formula  symmetry  method  result
Au$_2$YSi$_2$  I4/mmm  r²SCAN  volume of the conventional unit cell (10 atoms) 183.6 Å³
ScTiAs  P4/nmm  GGA-PBEsol  volume of the conventional unit cell 103.9 Å³; number of atoms in the cell 6
InGaAl2P4  Amm2  GGA-PBEsol  volume of the conventional unit cell 344.5 Å³; number of formula units Z 2
Rb2BaOsO4  I-4  r²SCAN  volume of the conventional unit cell (16 atoms) 304.0 Å³; volume per atom 19.00 Å³
SnSi2GeO8  Pmmm  rigid-ion Morse (force field)  volume of the conventional unit cell 114.2 Å³; number of atoms in the cell 12
Ga3Si4S3  P3m1  r2SCAN+rVV10  volume of the conventional unit cell 423.6 Å³; number of formula units Z 2
Sc4Sb2SiP  P-3m1  HISS  volume of the conventional unit cell 178.8 Å³; number of atoms in the cell 8
Li2NiO2  Immm  r²SCAN  volume of the conventional unit cell 92.00 Å³; number of atoms in the cell 10; volume per atom 9.200 Å³